DFT results

HfP2 (space group Pnma)
functional: HSE06 with spin–orbit coupling
thermoelectric power of the undoped crystal at room temperature with density-of-states scattering: -7 μV K⁻¹
thermoelectric power of the undoped crystal at 600 K with density-of-states scattering: -4 μV K⁻¹
thermoelectric power of the undoped crystal at 900 K with density-of-states scattering: 5 μV K⁻¹

Zn2Hg2MgTe5 (space group R3m)
functional: DFT-PBEsol
remark: without LO-TO splitting
highest phonon wavenumber at q = 0 (without LO–TO splitting): 271 cm^-1

Co2PrB2 (space group I4/mmm)
functional: DFT (r2SCAN)
room-temperature resistivity: 18.0 μΩ·cm

Ba3Si2P4 (space group C2/c)
functional: r²SCAN+rVV10
pressure coefficient of the band gap dE_g/dP: -39.4 meV/GPa
calculated volume deformation potential of the band gap a_V: 1.85 eV
calculated logarithmic volume derivative of the minimum direct bandgap: 1.65 eV
incompressibility K: 47.1 GPa

Gd2SrF8 (space group C2/m)
functional: DFT (r2SCAN)
Curie–Weiss temperature: -1.6 K

K5La4Si4O16F (space group I-4)
functional: hybrid DFT (HSE06)
calculated electronic band gap: 6.92 eV

Li2HfSe3 (space group C2/m)
functional: r²SCAN shifted to the HSE06 gap
RI (long-wavelength limit): 2.69
high-frequency dielectric constant ε_∞: 7.22
refractive index at 589 nm: 3.00
Δn(λ → ∞): 0.161
refractive-index anisotropy at 589 nm: 0.282
threshold energy for direct absorption of 1 per micrometer: 2.69 eV

Hf4GaS8 (space group F-43m)
functional: DFT (r2SCAN)
volume: 21.7 Å^3/atom